NbNiGe2 in P4/nmm by r²SCAN (remark: the magnetic order is undecided) → magnetic moment 0.00 μB per formula unit
AuLaO3 in P2_1/c by r²SCAN → magnetic moment 0.00 μB per formula unit
Al4BaIr3Zn in Cmcm by GGA-PBEsol → magnetic moment 0.00 μB per formula unit
Na3AlF6 (sodium aluminum hexafluoride) in Fm-3m by r2SCAN0 → magnetic moment 0.00 μB per formula unit
Al8AsCu16In7S16Se16 in P1 by r2SCANh → magnetic moment 0.00 μB per formula unit
LiNbO5Pb2 in I4mm by vdW-DF-cx → magnetic moment 0.00 μB per formula unit
CsY4TaO9 in P21/m by r2SCAN+rVV10 → magnetic moment 0.00 μB per formula unit
Cu5SnY12 in Immm by r²SCAN → magnetic moment 0.75 μB per formula unit
Au3NbTe4 in P-42m by r2SCAN+rVV10 → magnetic moment 0.00 μB per formula unit
L12 MnPt3 in Pm-3m by GGA-PBEsol → magnetic moment 4.19 μB per formula unit
Al2Ca5Sb6 in Pbam by r²SCAN → magnetic moment 0.00 μB per formula unit
CuMg9O10 in C2/m by r2SCAN+U+rVV10 → magnetic moment 0.00 μB per formula unit
Ni2MnSn in P4/mmm by r²SCAN → magnetic moment 4.54 μB per formula unit
vacancy-ordered double perovskite cesium hexaiodotellurate(IV) by HSEsol → magnetic moment 0.00 μB per formula unit
Cu5KS3 in C2/c by r²SCAN → magnetic moment 0.00 μB per formula unit
CaB4O7 (calcium tetraborate) in C2 by r²SCAN → magnetic moment 0.00 μB per formula unit
N3Nd3Si in P2_1/m by r²SCAN (remark: 4f moments left out) → magnetic moment 0.00 μB per formula unit
BeF6Ge in R-3 by r²SCAN → magnetic moment 0.00 μB per formula unit
TaMoCo in P3m1 by rSCAN (remark: another spin order may be lower) → magnetic moment 1.48 μB per formula unit
Ga2MnSe3Te in P1 by r2SCAN+rVV10 → magnetic moment 0.00 μB per formula unit
Ge2HfO6 in C2/c by r2SCAN+rVV10 → magnetic moment 0.00 μB per formula unit
Al2InN3 in Cmc2_1 by r²SCAN → magnetic moment 0.00 μB per formula unit
CrO8Pt3 in P6_3mc by r²SCAN → magnetic moment 2.00 μB per formula unit
Br6GeMn2 in C2/m by LDA+U (remark: another spin order may be lower) → magnetic moment 10.00 μB per formula unit
F5K2OSb in P3_1 by r2SCAN+rVV10 → magnetic moment 0.00 μB per formula unit
TiSbPoO6 in P312 by r²SCAN → magnetic moment 0.00 μB per formula unit
Bi2EuIO4 in P4/mmm by r²SCAN → magnetic moment 0.00 μB per formula unit
CoCu in Pm-3m by HISS (remark: another spin order may be lower) → magnetic moment 2.41 μB per formula unit
EuF4K in Pnma by r²SCAN (remark: the magnetic order is undecided) → magnetic moment 6.0 μB per formula unit
TaNiCo4 in F-43m by r2SCAN+rVV10 (remark: another spin order may be lower) → magnetic moment 6.21 μB per formula unit
BaHfN2 in P4/nmm by r2SCANh → magnetic moment 0.00 μB per formula unit
F4Li2Mn in Cmmm by r²SCAN (remark: the magnetic order is undecided) → magnetic moment 0.00 μB per formula unit